Computed values

## Sn2Nb2O7 (C2/m)
DFT (r2SCAN) results
electrons per atom (filled shells, Sn 5s): 1.6
band centre from the valence band top (filled shells, Sn 5s): -4.28 eV
electrons per atom (filled shells, Sn 5p): 1.1
band centre from the valence band top (filled shells, Sn 5p): -4.15 eV
electrons per atom (filled shells, Nb 4d): 2.6
band centre from the valence band top (filled shells, Nb 4d): -5.27 eV

## Mg2TiIn4 intermetallic (I4/mmm)
DFT (r2SCAN) results
bulk modulus: 62 GPa

## MnTa2Se2S4 (Cc)
r2SCAN+rVV10 results
net magnetic moment: 0.00 μB/atom

## calcium hafnium nitride (CaHf5N6) (C2/m)
hybrid DFT (HSE06) results
theoretical band gap: 0.00 eV

## nickel indium zirconium selenide (NiInZrSe3) (Cmcm)
DFT (r2SCAN) results
mean Bader basin volume (Ni): 13.2 Å³
mean Bader basin volume (In): 25.5 Å³
mean Bader basin volume (Zr): 13.4 Å³
mean Bader basin volume (Se): 28.0 Å³

## La2AuAs2O (C2/m), CB electrons
r2SCAN + SOC results
remark: The undoped crystal's own electrons and holes change the coefficient by 10 μV/K or more up to 10¹⁹ per cm³ at 300 K, up to 10²⁰ at 600 K and up to 10²⁰ at 900 K, and the second set's often at heavier doping and lower temperature too. Those values hang on the gap, and on giving electrons and holes the same relaxation time. r2SCAN usually makes a gap too narrow. HSE06 gives these bands a gap of 0.27 eV
highest power factor over relaxation time (300 K): 12 ×10¹⁰ W/(m K² s)
highest power factor over relaxation time (600 K): 27 ×10¹⁰ W/(m K² s)
highest power factor over relaxation time (900 K): 33 ×10¹⁰ W/(m K² s)

## Ta2MnCo3 (R-3m)
DFT (r2SCAN) results
theoretical band gap with spin-orbit coupling: 0.00 eV

## CeGdCu2O2Se2 (P4mm)
DFT (r2SCAN) results
volume: 17.2 Å³/atom